Simulation summary

formula & symmetry & system & functional & remark & result \\
\hline
orthorhombic NdAuAl & Pnma, orthorhombic & (101)-oriented surface, outermost layer Nd, subsurface NdAu & r2SCAN & - & vacuum work function 2.84 eV \\
rhombohedral Bi$_2$Se$_2$S & R$\bar{3}$m, rhombohedral & - & perturbation theory (r2SCAN) & - & ε$_∞$ used in AMSET 13.7 \\
monoclinic Na$_2$SrPuO$_4$ & P2/m, monoclinic & - & r2SCAN shifted to the HSE06 gap & - & refractive index in the long-wavelength limit 1.84; clamped-ion dielectric permittivity ε(∞) 3.37; index of refraction n for 589 nm light 1.87; static electronic birefringence 0.166; birefringence Δn at 589 nm 0.183; Abbe no. 32 \\
tetragonal ordered CuIn$_{0.5}$Al$_{0.5}$Te$_2$ & I$\bar{4}$, tetragonal & electron transport & r2SCAN with spin–orbit coupling & The undoped crystal's own electrons and holes change the coefficient by 10 μV/K or more up to 10¹⁸ per cm³ at 900 K, and the second set's often at heavier doping and lower temperature too. Those values hang on the gap, and on giving electrons and holes the same relaxation time. r2SCAN usually makes a gap too narrow. HSE06 gives these bands a gap of 1.34 eV & thermopower at 600 K for a doping level of 1e+18 cm⁻³ -507 μV K⁻¹; thermopower at 600 K for a doping level of 1e+19 cm⁻³ -315 μV K⁻¹; thermopower at 600 K for a doping level of 1e+20 cm⁻³ -156 μV K⁻¹; thermopower at 600 K for a doping level of 1e+21 cm⁻³ -63 μV K⁻¹ \\
boron carbide (B$_{13}$C$_2$) & - & - & PET-MAD-S 1.6 (machine-learned potential) & - & atomic volume 7.4 Å³/atom \\
alpha-Al2O3 & R-3c & C on Al's site next to Hf on Al's site & r2SCAN & - & E$_b$ (($\mathrm{C_{Al}}$-$\mathrm{Hf_{Al}}$) (q = +2) from $\mathrm{C_{Al}}$ (q = +1) + $\mathrm{Hf_{Al}}$ (q = +1), positive means attraction) 0.71 eV \\
rhombohedral K$_3$AgHf$_3$S$_8$ & R$\bar{3}$m, rhombohedral & - & r2SCAN shifted to the HSE06 gap & - & refractive index in the long-wavelength limit 2.49; clamped-ion dielectric permittivity ε(∞) 6.18; index of refraction n for 589 nm light 2.73; static electronic birefringence 0.359; birefringence Δn at 589 nm 0.523; lowest photon energy with direct absorption coefficient α$_{dir}$ ≥ 1 μm⁻¹ 1.11 eV \\
F-43m GaN(110) on Fm-3m K2O(110) & - & - & r2SCAN+rVV10 & - & W$_{sep}$ 1.64 J/m2; shortest nearest-neighbour distance across the interface 1.89 Å; interface dipole potential 4.22 eV \\
tetragonal ZnInGaSe$_4$ & I$\bar{4}$, tetragonal & - & r2SCAN+rVV10 and r2SCAN & - & position of the strongest Raman peak 142 cm^-1; percentage share of the strongest Raman line in the spectrum's area 56; differential Raman cross section per unit volume of the strongest line 4100 ×10⁻⁹ per cm per sr; total Raman scattering efficiency S 7400 ×10⁻⁹ per cm per sr; ⟨ε$_∞$⟩ 6.92 \\
GST(0001)/indium phosphide (111)B junction & - & - & r2SCAN+rVV10 & - & W$_{sep}$ 0.436 J/m2; shortest nearest-neighbour distance across the interface 3.15 Å; interface dipole potential -0.442 eV \\
cubic Sr$_8$Rh$_5$ & Pm$\bar{3}$m, cubic & - & r2SCAN & - & absorption cross section per unit volume of a small sphere in water from 400 to 700 nm 28 μm²/μm³; absorption cross section per unit volume of a small sphere in water from 700 to 1350 nm 6.6 μm²/μm³ \\
monoclinic Ba$_3$Ag$_4$Au$_2$ & C2/m, monoclinic & (001)-oriented surface, outermost layer Ag, subsurface Ba & r2SCAN & - & direction-averaged surface stress (tensile positive) 0.4 N/m \\
hafnium diselenide (0001)/silver indium telluride (001) junction & - & - & r2SCAN+rVV10 & - & W$_{sep}$ 0.14 J/m2; shortest nearest-neighbour distance across the interface 3.68 Å; interface dipole potential 0.04 eV \\
Sc2Ni8ZnAu & P-4m2 & 1 + 1 superlattice & LDA (VWN) & - & D(E) averaged from about 0.4 eV below to about 0.4 eV above E$_F$ 0.914 states/eV per atom \\
orthorhombic rubidium germanium tribromide & Pna2$_1$, orthorhombic & - & r2SCAN+rVV10 & - & G 7 GPa; Young's modulus 17 GPa \\
orthorhombic ordered Cd$_{0.5}$Zn$_{0.5}$S & Pmn2$_1$, orthorhombic & - & r2SCAN & - & Froehlich coupling parameter of the electron polaron 0.572; polaron binding energy E$_{pol}$ (electron) 22 meV; electron-polaron mass m$_{pol}$ 0.20 m_0; hole polaron coupling constant (Froehlich alpha) 1.23; E$_{bind}$ of the hole polaron 48 meV; effective LO phonon energy ħω_LO 38 meV \\
ZnPdGaO4 & C2/m & at 600 K & r2SCAN & - & frequency at 50% cumulative lattice thermal conductivity 72 cm^-1; frequency at 90% cumulative lattice thermal conductivity 187 cm^-1 \\
ZrCu6Ga6 & Immm & - & r2SCAN & - & number of 4p electrons per gallium atom in filled states 2.4; occupied Ga 4p band centre relative to E$_F$ -3.96 eV \\
monoclinic dysprosium(III) tungstate & C2/c, monoclinic & - & r2SCAN & - & shortest W–O bond length 1.75 Å; shortest Dy–O bond length 2.30 Å \\
W4Rh & I4/m & - & HSE06 & - & minimum optical phonon frequency ω$_{min}$ at the Γ point (imaginary modes negative) 110.9 cm^-1 \\
zirconium silicon selenide (001)/zinc gallate (100) junction & - & - & r2SCAN+rVV10 & this method failed a lab check: work of separation & W$_{sep}$ 0.98 J/m2 \\
cubic Mg$_2$HgGe & Fm$\bar{3}$m, cubic & - & r2SCAN & - & theoretical band gap 0.00 eV \\
Sr2TeH2 & I4/mmm & - & PBEsol & - & minimum optical phonon frequency ω$_{min}$ at the Γ point (imaginary modes negative) 89.53 cm^-1; mean electronic dielectric constant ε$_∞$ 6.029; directionally averaged long-wavelength refractive index 2.455; optical birefringence (extraordinary minus ordinary) 0.003 \\
hexagonal aluminium monoselenide & P6$_3$/mmc, hexagonal & - & HSE06 & - & theoretical direct band gap 2.81 eV \\